Compound  Space group  Theory  Volume-specific absorption cross-section σ_abs/V of a small sphere in H₂O (400–700 nm) [μm²/μm³]  Volume-specific absorption cross-section σ_abs/V of a small sphere in H₂O (700–1350 nm) [μm²/μm³]
nickel ruthenium silicide (Ni3RuSi4)  Pm  r2SCAN  12  5.1
ordered Hf0.75Ti0.25  P63/mmc  r2SCAN  12  4.2
Y-Mg-Ir compound Y4MgIr  F-43m  r2SCAN  18  5.9
V-Co-Au compound V2Co2Au  P4/mbm  r2SCAN  7.6  3.4
titanium tungsten silicide (Ti2WSi2)  P4/mbm  r2SCAN  12  5.0
Hf-Co compound Hf3Co2  Immm  r2SCAN  13  4.4
Pt-In-Ga compound Pt9In2Ga  P4/mmm  r2SCAN  11  3.8
Sr-Rh-Zn compound Sr3Rh2Zn  R-3c  r2SCAN  22  7.0
Ca2ZnIn5  I4/mmm  r2SCAN  9.6  1.8
La4MgIn12  Im-3m  r2SCAN  17  3.2
Hf-Pd-Ga compound Hf2PdGa2  P4/mbm  r2SCAN  12  5.4
barium palladium indium silicide (BaPd2InSi)  P4/nmm  r2SCAN  31  5.4
Ca-Cu-Ga compound Ca3Cu6Ga2  Im-3m  r2SCAN  26  6.1
Y-Cu-Al compound Y2CuAl3  P3m1  r2SCAN  16  5.2
Ca3Mg2In  P4/mmm  r2SCAN  30  7.8
palladium copper telluride (Pd3CuTe)  P21/m  r2SCAN  19  5.1